Q: What does HSE give for Zr₃WN₆ (Cmc2₁)?
A: The enthalpy of formation is -1.27 eV per atom.